* Cu2PtMg3 in No. 164: Meep, on r²SCAN extinction ratio of the wire grid at 248 nm 13.5 dB, wire-grid transmittance T at λ = 248 nm 38 %
* Pd2Sr3As3 in No. 63: Meep, on r²SCAN extinction ratio of the wire grid at 248 nm 25.1 dB, wire-grid transmittance T at λ = 248 nm 45 %